Simulation summary

| Formula | Space group | Method | Result |
|---|---|---|---|
| B6N5P | Amm2 | GFN1-xTB (tight binding) | conventional cell volume (Z = 2) 232.2 Å³ |
| PbTl3 | P63/mmc | PET-OMAD-S (machine-learned potential) | conventional cell volume 231.4 Å³; number of atoms in the cell 8 |
| GaMoO2 | P21/m | r2SCAN | conventional cell volume (Z = 18) 848.2 Å³ |
| GaNi2ReTi2 | P-3m1 | r2SCAN | conventional cell volume 160.8 Å³; number of formula units Z 2 |
| Rb3TlPu2Te6 | C2/m | r2SCAN+rVV10 | conventional cell volume 931.7 Å³; number of atoms in the cell 24 |
| Al5Cu4Fe2In3 | C2 | PET-OMat-S (machine-learned potential) | conventional cell volume 443.1 Å³; number of formula units Z 2 |
| HfTe8W | P422 | RPBE | conventional cell volume (10 atoms) 327.5 Å³ |
| Al2CNb3 | P4132 | r2SCAN+rVV10 | conventional cell volume 355.3 Å³; number of formula units Z 4 |